Task: estimate the HSE06@PBE result for Ge<sub>3</sub>Si<sub>13</sub> (Cm).
Answer: calculated E<sub>g</sub> 1.14 eV